Simulation summary

Y3Mg3CuAuZn in P-6, No. 174 / r²SCAN / DOS(EF): 0.82 per eV per atom
LaMn6As4 in P-6m2, No. 187 / r²SCAN / DOS(EF): 0.38 per eV per atom